{"compound": "ordered Ge₀.₁₂₅Si₀.₈₇₅", "space_group": "P4̄3m, cubic", "system": "neutral Si vacancy, Wyckoff 4e, x = 0.25, y = 0.25, z = 0.25, silicon-rich growth conditions", "method": "r²SCAN", "formation energy [eV]": 3.84}